When orthorhombic AlInSe2SrTe2 (#30) is calculated with PET-MAD-S 1.6 (machine-learned potential), the conventional cell volume (Z = 2) is 452.1 Å³ and the volume per atom is 32.29 Å³.
When cubic Co4PdRh (#216) is calculated with DFT-r2SCAN, the volume of the unit cell is 293.0 Å³ and the number of formula units Z is 4.
When hexagonal AsPd2Te (#187) is calculated with PET-MAD-S 1.6 (machine-learned potential) (remark: doubtful: it relaxed to a cell whose proportions differ from the given one's by over 8%), the volume of the conventional unit cell (4 atoms) is 79.19 Å³ and the volume per atom is 19.80 Å³.
We ran r2SCAN+rVV10 on ZnWSe4 (C2/c) and found that its conventional cell volume is 598.6 Å³ and its number of atoms in the cell is 24.
When orthorhombic C3MoN3Ta5 (#44) is calculated with DFT-PBEsol, the unit cell volume is 275.1 Å³ and the number of formula units Z is 2.
When rhombohedral AsCd6Sb3 (#166) is calculated with DFT-r2SCAN, the unit cell volume (hexagonal axes) is 887.3 Å³ and the number of formula units Z is 3.
When tetragonal Cl2Cs5P2V (#84) is calculated with DFT-r2SCAN, the unit cell volume is 861.0 Å³, the number of atoms in the cell is 20 and the volume per atom is 43.05 Å³.
When trigonal CsMoO6S (#149) is calculated with SOGGA (remark: doubtful), the volume of the conventional unit cell (9 atoms) is 139.4 Å³.